Calculated properties

PBE with spin-orbit coupling in second variation run on As2Mn2Na [#139] finished: GGA-PBE orbital moment μL of the atom with the largest local moment = 0.023 μ_B